Simulation summary

| compound | space group | method | result |
|---|---|---|---|
| tetragonal VAu₄ | I4/m | DFT (r2SCAN) | cell volume 170.1 Å³; number of atoms in the cell 10 |
| tetragonal MgZrPt₆ | P4/mmm | DFT (r2SCAN) | cell volume (Z = 1) 125.5 Å³ |